{"compound": "Y5Rh4Sn", "space_group": "P4/mmm", "method": "r2SCAN meta-GGA", "unscreened plasma frequency [eV]": 3.73, "Fermi velocity vF (rms) [×10⁵ m/s]": 5.43, "ρ0 × λ [×10⁻¹⁶ Ω m²]": 20.8, "ωp,min [eV]": 3.28, "maximum plasma frequency [eV]": 3.93, "resistivity × MFP along the best axis [×10⁻¹⁶ Ω m²]": 18.4}